A sheet of Bi2Te2S (R3m) (1 layer) was studied in MACE-MPA-0+D3(BJ) (machine-learned potential), where its energy of cleavage equals 0.42 J/m^2.

Within MACE-MPA-0 (machine-learned potential), Rb2Na (#164) is found to have an E_f of 0.03 eV/atom.

HfNbGe2 (#123) was studied in DFT-PBEsol, where its bulk resistivity × MFP, directional mean equals 12.88 10⁻¹⁶ Ω m², its ab-plane ρ × λ equals 14.07 10⁻¹⁶ Ω m², its ρ0λ along c equals 11.03 10⁻¹⁶ Ω m², its Poisson's ratio (Voigt–Reuss–Hill average) equals 0.326, its longitudinal wave velocity of the polycrystalline aggregate equals 4.740 km/s and its polycrystalline transverse sound velocity equals 2.407 km/s.

ordered K0.5Na0.5Cl (#141) was studied in DFT-r2SCAN, where its high-frequency dielectric constant equals 2.34.

Within DFT-PBE, Na2TaNbO6 (P4/m) (remark: without LO-TO splitting) is found to have a highest-frequency Γ mode without LO–TO splitting of 867 cm^-1.

Within DFT-r2SCAN, LiOCN (R3m) is found to have an E_f of -1.07 eV/atom.

CsNiO2 (C2/m) (double counting: following, kelvin: 600) was studied in PBEsol+DMFT at 600 K, where its magnetic-ion contribution to the states at the poorer edge of the DMFT gap (0 if there is no gap or a wide band sets it) equals 49 %.

double perovskite Sr2InTaO6 was studied in DFT-r2SCAN, where its ρ_calc equals 7.01 g/cm^3, its energy above the convex hull of competing phases equals -42 meV per atom and its cohesion energy equals 6.08 eV/atom.

Li3In2 (#166) (applied [1-100]–[0001] shear of +1.5%) was studied in DFT-PBE, where its average DOS within approximately ±0.2 eV of the Fermi level equals 0.217 states/eV per atom, its strain energy equals 0.251 meV per atom, its shear stress component equals 0.295 GPa, its polarization-averaged intraband plasma energy equals 5.392 eV and its bulk resistivity × MFP, directional mean equals 16.91 10⁻¹⁶ Ω m².

LaOsSn (#12) was studied in DFT-r2SCAN, where its volume equals 24.6 Å³ per atom.

Within r2SCAN+U, LiMgFeF6 (P42nm) is found to have a maximum atomic magnetic moment μ_max of 4.11 μ_B, a magnetization of 0.00 T and an E(lowest non-FM order) − E(FM) of -1 meV per magnetic atom.

Within PBEsol+U+V (U and V by linear response), MnPaF7 (#74) (element: Mn) is found to have a largest magnetic moment on any atom calculated with PBEsol+U+V of 4.10 μ_B.

Within r2SCANh, La2ZnHfO6 (#14) is found to have a calculated band-gap energy of 5.52 eV.

Within PBEsol with the coupling to phonons, CaPb3 (#221) is found to have a Sommerfeld constant γ of 4.25 mJ/(mol K²).

A Bi atom occupying a Si lattice site in ordered Ge0.5Si0.5O2 (#65) (1 in every 4 substituted) was studied in DFT-PBEsol (remark: doubtful), where its substitution energy equals 7.68 eV.

Tl2AlF5 (P4/mmm) was studied in r2SCAN+rVV10, where its E_f equals -2.93 eV/atom.

Within rigid-ion Morse (force field), CaZnO2 (#141) is found to have a volume of 11.6 Å³ per atom.

Within DFT-r2SCAN, Li4ZrS4 (#12) is found to have a ρ_calc of 2.37 g/cm^3, an energy above the convex hull of competing phases of 39 meV per atom and a cohesion energy of 4.27 eV/atom.

Within PET-OMat-S+D3(BJ) (machine-learned potential), a sheet of BiNbC2 (R3m) (4 layers) is found to have an energy of cleavage of 0.57 J/m^2.

Within DFT (LDA), Li2MgZrF8 (#82) is found to have an E_f of -3.68 eV/atom.

A sheet of α-V2O5 (1-layer-thick film) was studied in DFT (LDA), where its energy of cleavage equals 0.51 J/m^2.

Within DFT-PBEsol, AlB2-type TiB2 (ε_biax = +2% in the (0001) plane) is found to have a strain energy of 13.92 meV per atom and a mean in-plane stress (negative in compression) of 12.90 GPa.

Ti4NbAlTe2 (#12) was studied in DFT-r2SCAN, where its ρ_calc equals 6.63 g/cm^3, its cohesion energy equals 4.67 eV/atom and its N(EF) equals 0.89 per eV per atom.

Within DFT-PBEsol, cubic K3Bi (Fm-3m) is found to have a lowest zone-centre optic mode frequency (negative when imaginary) of 55.90 cm^-1.

AlB2-type HfB2 (P6/mmm) was studied in PET-MAD-S 1.6 (machine-learned potential), where its lowest zone-centre optic mode frequency (negative when imaginary) equals 424.9 cm^-1.

Within DFT-PBEsol, Ru5Pt (#155) is found to have a lowest zone-centre optic mode frequency (negative when imaginary) of 140.1 cm^-1, a 300 K lattice-scattering resistivity in the basal plane of 14.24 μΩ·cm, a ρc (phonon-limited, 300 K) of 10.50 μΩ·cm, an e-ph coupling constant of 0.408 and an electronic mean free path at T = 300 K of 6.968 nm.

Within DFT-PBEsol, PtCuAl4 (#97) is found to have an average DOS within approximately ±0.4 eV of the Fermi level of 0.360 states/eV per atom.

CsIr2As2 (#139) was studied in r2SCAN+rVV10, where its net spin moment equals 0.00 μ_B/atom.

Within revPBE, LaIr2Si2 (I4/mmm) is found to have an average DOS within approximately ±0.2 eV of the Fermi level of 0.389 states/eV per atom.

Within LAK, FeMnPdNi (#47) is found to have an average DOS within approximately ±0.4 eV of the Fermi level of 0.503 states/eV per atom, a spin polarization near EF of -51.60 % and a largest local magnetic moment (spin contribution) of 3.793 μ_B.

Li2P2S6 (#12) was studied in r2SCAN, of the electrons alone, at long wavelengths, where its Δn equals 0.321 and its refractive index n equals 2.212.

Within DFT-HSE06, GaNH2 (#156) is found to have a calculated Eg (direct) of 2.91 eV.